With HSE06 with independent particles, at long wavelengths, we obtain for Rb3NaCr2O8 in #164 a long-wave birefringence by independent particles on HSE06's bands of 0.035 and a long-wave refractive index by independent particles on HSE06's bands of 1.82.